Q: What does r²SCAN give for Li2CaMg10 [Fmmm]?
A: The volume is 24 Å³ per atom.